Calculated properties

formula & symmetry & method & result \\
\hline
BaGa2O4 & C2 & r2SCAN meta-GGA & average atomic basin volume of barium from Bader analysis 26.8 Å^3; average atomic basin volume of gallium from Bader analysis 9.6 Å^3; average atomic basin volume of oxygen from Bader analysis 18.6 Å^3 \\
CrNiRu & P2₁/m, No. 11 & r2SCAN meta-GGA & average atomic basin volume of chromium from Bader analysis 10.0 Å^3; average atomic basin volume of nickel from Bader analysis 11.3 Å^3; average atomic basin volume of ruthenium from Bader analysis 15.3 Å^3 \\
CaMgAuGa & Cmc2₁, No. 36 & r2SCAN meta-GGA & average atomic basin volume of calcium from Bader analysis 14.7 Å^3; average atomic basin volume of magnesium from Bader analysis 8.4 Å^3; average atomic basin volume of gold from Bader analysis 35.0 Å^3; average atomic basin volume of gallium from Bader analysis 27.4 Å^3 \\
KS3 & P21/c & r²SCAN+rVV10 & average atomic basin volume of potassium from Bader analysis 21.2 Å^3; average atomic basin volume of sulfur from Bader analysis 28.4 Å^3 \\
Ta₆NbRu & I4/mmm, No. 139 & r2SCAN meta-GGA & average atomic basin volume of tantalum from Bader analysis 17.0 Å^3; average atomic basin volume of niobium from Bader analysis 15.9 Å^3; average atomic basin volume of ruthenium from Bader analysis 20.2 Å^3 \\
ordered Ba₁.₅Sr₀.₅Pt & C2/m, No. 12 & r²SCAN+rVV10 & average atomic basin volume of barium from Bader analysis 42.4 Å^3; average atomic basin volume of strontium from Bader analysis 39.6 Å^3; average atomic basin volume of platinum from Bader analysis 44.8 Å^3 \\
SrLa₄P₅ & Immm, No. 71 & r²SCAN+rVV10 & average atomic basin volume of strontium from Bader analysis 19.2 Å^3; average atomic basin volume of lanthanum from Bader analysis 22.5 Å^3; average atomic basin volume of phosphorus from Bader analysis 34.1 Å^3 \\
LaTiGe₃ & P6₃/mmc, No. 194 & r2SCAN meta-GGA & average atomic basin volume of lanthanum from Bader analysis 21.5 Å^3; average atomic basin volume of titanium from Bader analysis 11.3 Å^3; average atomic basin volume of germanium from Bader analysis 23.1 Å^3 \\
Sc₃CoIn₃Sn₂ & P6̄2m, No. 189 & r2SCAN meta-GGA & average atomic basin volume of scandium from Bader analysis 13.1 Å^3; average atomic basin volume of cobalt from Bader analysis 18.0 Å^3; average atomic basin volume of indium from Bader analysis 23.3 Å^3; average atomic basin volume of tin from Bader analysis 33.2 Å^3 \\
Nb₅VMn₄ & P4/mmm, No. 123 & r2SCAN meta-GGA & average atomic basin volume of niobium from Bader analysis 15.0 Å^3; average atomic basin volume of vanadium from Bader analysis 12.9 Å^3; average atomic basin volume of manganese from Bader analysis 14.4 Å^3 \\
Cu₅Sn₂Te₇ & C2, No. 5 & r²SCAN+rVV10 & average atomic basin volume of copper from Bader analysis 16.7 Å^3; average atomic basin volume of tin from Bader analysis 26.3 Å^3; average atomic basin volume of tellurium from Bader analysis 35.7 Å^3 \\
LaNiIrSnP & P4/nmm, No. 129 & r2SCAN meta-GGA & average atomic basin volume of lanthanum from Bader analysis 19.9 Å^3; average atomic basin volume of nickel from Bader analysis 15.1 Å^3; average atomic basin volume of iridium from Bader analysis 18.4 Å^3; average atomic basin volume of tin from Bader analysis 21.0 Å^3; average atomic basin volume of phosphorus from Bader analysis 15.3 Å^3 \\
Tl₃SrNi₂F₉ & P3̄m1, No. 164 & r²SCAN+U & average atomic basin volume of thallium from Bader analysis 26.8 Å^3; average atomic basin volume of strontium from Bader analysis 16.1 Å^3; average atomic basin volume of nickel from Bader analysis 8.7 Å^3; average atomic basin volume of fluorine from Bader analysis 13.6 Å^3 \\
AgNiBr₄ & P2/m, No. 10 & r²SCAN+U+rVV10 & average atomic basin volume of silver from Bader analysis 17.3 Å^3; average atomic basin volume of nickel from Bader analysis 11.2 Å^3; average atomic basin volume of bromine from Bader analysis 30.7 Å^3 \\
K₂LiFeH₆ & P3̄m1, No. 164 & r2SCAN meta-GGA & average atomic basin volume of potassium from Bader analysis 22.3 Å^3; average atomic basin volume of lithium from Bader analysis 3.4 Å^3; average atomic basin volume of iron from Bader analysis 11.4 Å^3; average atomic basin volume of hydrogen from Bader analysis 11.9 Å^3 \\
Tl₂LaAcS₄ & P2/m, No. 10 & r²SCAN+rVV10 & average atomic basin volume of thallium from Bader analysis 32.0 Å^3; average atomic basin volume of lanthanum from Bader analysis 21.6 Å^3; average atomic basin volume of actinium from Bader analysis 24.7 Å^3; average atomic basin volume of sulfur from Bader analysis 32.1 Å^3 \\